Computed values

According to HISS, Sc2Rh2Zn [Immm] has a theoretical bandgap energy of 0.00 eV.

According to DFT (LDA), CuInSiTe$_{3}$Se [P1, #1] has a formation enthalpy of -0.20 eV per atom.